DFT results

r²SCAN gives NaPa(AsO₄)₂ [C2/m] a volume of the conventional unit cell (24 atoms) of 374.4 Å³ and a volume per atom of 15.60 Å³.
r²SCAN predicts that Pb₂ZrNbO₆ [R3m] has a volume of the conventional unit cell (hexagonal axes) of 422.3 Å³ and a number of atoms in the cell of 30.
PET-OMAD-S (machine-learned potential) gives cubic BaZrO3 [Pm-3m] a volume of the conventional unit cell (Z = 1) of 73.19 Å³.
BLYP gives Mg₂SO [P4/mmm] a volume of the conventional unit cell of 58.68 Å³, a number of formula units Z of 1 and a volume per atom of 14.67 Å³.
r²SCAN predicts that SiGe [P6₃/mmc] has a volume of the conventional unit cell of 71.44 Å³ and a number of formula units Z of 2.
r²SCAN gives Al₃GaN₂PAs [Cm] a volume of the conventional unit cell of 246.4 Å³ and a number of atoms in the cell of 16.
rev-vdW-DF2 gives NbAs₂ [C2/m] a volume of the conventional unit cell (Z = 4) of 221.5 Å³ and a volume per atom of 18.46 Å³.
GGA-PBE predicts that Sn₅As₃ [R3m] has a volume of the conventional unit cell (hexagonal axes, Z = 3) of 626.8 Å³.